First-principles data

Q: What does DFT (r2SCAN) give for VTiGeC in No. 186?
A: The DOS at the Fermi level is 0.43 per eV per atom.

Q: What does DFT (r2SCAN) give for Nb<sub>2</sub>Si<sub>2</sub>O<sub>12</sub>S in No. 9?
A: The elastic stiffness constant C<sub>44</sub> is 43.9 GPa, the elastic stiffness constant C<sub>55</sub> is 46.4 GPa, the elastic stiffness constant C<sub>66</sub> is 52.3 GPa, the elastic stiffness constant C<sub>15</sub> is -3.2 GPa, the elastic stiffness constant C<sub>25</sub> is -14.9 GPa and the elastic stiffness constant C<sub>35</sub> is -10.0 GPa.